DFT results

## chalcopyrite CuBS2, temperature: 300
GGA-PBEsol results
relative increase in κ_L of the isotopically pure crystal over natural abundance at 300 K in PBEsol: 1.5 %